Computed values

Compound & Symmetry & Theory & ω$_p$ [eV] & Root-mean-square Fermi velocity [×10⁵ m/s] & Product of resistivity and mean free path [×10⁻¹⁶ Ω m²] & ħω_p,min [eV] & ħω_p (max) [eV] & Product of resistivity and electron mean free path along the most favourable axis [×10⁻¹⁶ Ω m²] \\
\hline
TiTeSe & #156 & r²SCAN+rVV10 & 2.18 & 3.60 & 42.2 & 0.70 & 2.62 & 30.1 \\
ZnCu$_{16}$Y$_2$ & #160 & DFT-r2SCAN & 4.67 & 4.88 & 11.7 & 4.50 & 5.00 & 10.6 \\
Sn$_4$Pd$_3$Rh & #6 & DFT-r2SCAN & 4.37 & 7.39 & 19.9 & 3.46 & 5.00 & 16.4 \\
Au$_4$Mg$_2$YCa & #166 & DFT-r2SCAN & 6.01 & 7.51 & 11.1 & 5.97 & 6.03 & 11.1 \\
Hg$_2$CuF$_8$ & #12 & DFT-r2SCAN & 0.48 & 0.87 & 210 & 0.16 & 0.62 & 146 \\
Au$_6$AgMg$_5$ & #71 & DFT-r2SCAN & 7.44 & 11.9 & 11.1 & 7.07 & 7.80 & 10.2 \\
Co$_6$HfGe$_6$ & #191 & DFT-r2SCAN & 3.46 & 3.37 & 16.0 & 2.23 & 5.10 & 7.94 \\
AlCuPt$_2$Sr & #119 & DFT-r2SCAN & 4.73 & 6.22 & 14.7 & 4.35 & 4.91 & 13.8 \\